Simulation summary

HfSc3Zn2Al6 [R3m]; PET-OMat-S (machine-learned potential); cell volume V (hexagonal axes) 633.8 Å³; number of atoms in the cell 36
sodium metaborate [I$\bar{4}$2d]; PET-MAD-S 1.6 (machine-learned potential); cell volume V 134.9 Å³; number of formula units Z 4
PdIrGeSi [Cmmm]; PBEsol; cell volume V 231.3 Å³; number of atoms in the cell 16
rocksalt silicon carbide; PBEsol; cell volume V 65.53 Å³; number of atoms in the cell 8; volume per atom 8.191 Å³
HfCr3C2N2 [C2/m]; HSE06; cell volume V (16 atoms) 145.5 Å³; volume per atom 9.096 Å³
MnGa$_4$ [Im$\bar{3}$m]; PBEsol; cell volume V 169.6 Å³; number of formula units Z 2; volume per atom 16.96 Å³
Ti4Nb3Ni [P4/mmm]; r2SCAN; cell volume V (8 atoms) 131.0 Å³
Sc$_6$RuP$_2$ [P$\bar{6}$2m]; r²SCAN+rVV10+SOC; cell volume V 171.6 Å³; number of formula units Z 1; volume per atom 19.07 Å³
Hf$_2$FeCo$_4$Ni$_2$ [C2]; PBEsol; cell volume V (Z = 2) 220.6 Å³
nickel(III) phosphate [P3$_1$21]; optB88-vdW; cell volume V 219.8 Å³; number of formula units Z 3
Sn$_4$AsP$_3$ [Pm$\bar{3}$m]; PBE+D3(BJ); cell volume V (8 atoms) 173.1 Å³
Ca$_2$La$_2$AlGaS$_8$ [Pm]; PBEsol; cell volume V 315.9 Å³; number of formula units Z 1
VWIrPt [Pmmm]; HSE06; cell volume V 57.04 Å³; number of atoms in the cell 4
ZrMnOs [Imma]; r2SCAN; cell volume V 196.1 Å³; number of formula units Z 4
Y$_2$In$_3$Ga$_3$N$_8$ [P3m1]; PET-MAD-S 1.6 (machine-learned potential); cell volume V 234.2 Å³; number of formula units Z 1
RbAg2AsO4 [I-42m]; r2SCAN; cell volume V (16 atoms) 254.7 Å³
MnInF$_3$ [Pm$\bar{3}$m]; r²SCAN+U; cell volume V 76.20 Å³; number of formula units Z 1
titanium monosilicide [Cmmm]; PBEsol; cell volume V (4 atoms) 56.59 Å³; volume per atom 14.15 Å³
CoZn$_3$ [P6$_3$/mmc]; r2SCAN; cell volume V (8 atoms) 102.4 Å³; volume per atom 12.80 Å³
Zr$_4$CuSi [P4/mcc]; r2SCAN; cell volume V (Z = 2) 231.5 Å³
LuAuBi [P6$_3$/mmc]; r2SCAN; cell volume V 305.9 Å³; number of atoms in the cell 12; volume per atom 25.49 Å³
Si$_4$GeC$_3$ [P$\bar{4}$3m]; PET-MAD-S 1.6 (machine-learned potential); cell volume V 100.3 Å³; number of atoms in the cell 8
Fe$_2$Pd$_4$Au$_3$ [C2/m]; r2SCAN; cell volume V (Z = 2) 275.4 Å³
ZnGaON [P3m1]; r2SCAN; cell volume V (4 atoms) 46.24 Å³
strontium metaborate [P2$_1$/c]; r²SCAN+rVV10; cell volume V 278.6 Å³; number of atoms in the cell 28
InGaBN$_3$ [I4mm]; SevenNet-0 (machine-learned potential); cell volume V (12 atoms) 124.6 Å³; volume per atom 10.38 Å³
Zn$_6$SeO$_5$ [P31m]; PBEsol; cell volume V (12 atoms) 157.5 Å³
Cu$_2$CdSiO$_3$Se [Cm]; PBEsol; cell volume V (Z = 2) 219.2 Å³
HgZnSSe [P3m1]; r2SCAN; cell volume V 96.74 Å³; number of formula units Z 1
BeZn4Se4Te [Cm]; r2SCAN; cell volume V 451.9 Å³; number of formula units Z 2
CuNi$_2$S$_4$ [Fd$\bar{3}$m]; PBE; cell volume V (Z = 8) 883.1 Å³
CdPoO$_3$ [R3c]; PBEsol; cell volume V (hexagonal axes, Z = 6) 439.5 Å³